nickel palladium aluminum arsenide Ni4PdAlAs (P4/mmm) / r2SCAN meta-GGA / mean Bader charge (Ni): -0.15 e / mean Bader charge (Pd): -1.05 e / mean Bader charge (Al): 1.90 e / mean Bader charge (As): -0.24 e
Ba3Lu2Zn5O11 (F-43m) / r2SCAN meta-GGA / mean Bader charge (Ba): 1.55 e / mean Bader charge (Lu): 2.16 e / mean Bader charge (Zn): 1.24 e / mean Bader charge (O): -1.38 e